cubic Ni3RhSe4 (space group P-43m, No. 215) by r²SCAN -> real part of the relative permittivity at 633 nm -6.3, imaginary dielectric function ε2(633 nm) 12
rhombohedral Rh(NO2)3 (space group R-3, No. 148) by HSE06 -> calculated minimum direct energy gap 4.59 eV
tetragonal CaSiAs2 (space group I-42d, No. 122) by AM05 -> reciprocal of the direction-averaged inverse hole effective mass 0.255 mₑ
amorphous In64Si20Zn16 oxide by r2SCAN+rVV10 (remark: a learned potential made the glass) -> mass per unit volume 5.89 g/cc